| Formula | Space group | Theory | Result |
|---|---|---|---|
| B2 WMo | Pm-3m | PBE | unit-cell volume 31.83 Å³; number of atoms in the cell 2 |
| triclinic CaZnPt2F12 | P-1, No. 2 | PET-MAD-S 1.6 (machine-learned potential) | unit-cell volume 212.4 Å³; number of atoms in the cell 16 |
| tetragonal vanadium monoarsenide (VAs) | I4_1md, No. 109 | MS1 | unit-cell volume 117.9 Å³; number of formula units Z 4 |
| orthorhombic Ta2Pt3Se8 | Pbam, No. 55 | r2SCAN | unit-cell volume (Z = 2) 607.4 Å³ |
| BeCd4SeTe4 | R3m | PET-OMAD-S+D3(BJ) (machine-learned potential) | unit-cell volume (hexagonal axes) 882.3 Å³; number of atoms in the cell 30 |
| trigonal LiRuF6 | P312, No. 149 | PBEsol | unit-cell volume 97.15 Å³; number of atoms in the cell 8 |
| orthorhombic Ga3AlN4 | Amm2, No. 38 | GFN1-xTB (tight binding) | unit-cell volume 204.2 Å³; number of atoms in the cell 16; volume per atom 12.76 Å³ |
| trigonal SrMg2I6 | P-31m, No. 162 | r2SCAN | unit-cell volume (9 atoms) 350.0 Å³ |
| tetragonal EuLiTeH | P4/nmm, No. 129 | PBEsol | unit-cell volume (Z = 2) 154.9 Å³ |
| monoclinic Ni2GeSi | P2_1/m, No. 11 | SevenNet-l3i5 (machine-learned potential) | unit-cell volume 102.9 Å³; number of formula units Z 2 |
| orthorhombic Tm3V2Fe2 | Pbcm, No. 57 | PBE | unit-cell volume 545.2 Å³; number of formula units Z 4 |
| trigonal NaSrYCl6 | P-31c, No. 163 | r2SCAN+rVV10 | unit-cell volume 512.1 Å³; number of atoms in the cell 18; volume per atom 28.45 Å³ |
| triclinic WAs2O7 | P1, No. 1 | r2SCAN | unit-cell volume 570.8 Å³; number of atoms in the cell 40; volume per atom 14.27 Å³ |
| NaN3 | R-3m | LDA | unit-cell volume (hexagonal axes, 12 atoms) 158.5 Å³ |
| hexagonal cobalt monoaluminide (CoAl) | P-6m2, No. 187 | PBE | unit-cell volume (Z = 1) 24.61 Å³; volume per atom 12.30 Å³ |
| Ti2AsPSe8 | C2/m | rev-vdW-DF2 | unit-cell volume (24 atoms) 533.4 Å³ |